Calculated properties

Q: What does HSE06 give for La2PtSb2 [P63/mmc] (remark: doubtful: the average over energy may be far from the value at the Fermi level itself, and can even change the other way)?
A: The DOS within ~0.2 eV of EF is 0.095 states/eV per atom.